Compound & Symmetry & Method & Formation energy [eV/atom] \\
\hline
Zr₃Ta & Pmmn & r2SCAN & 0.1 \\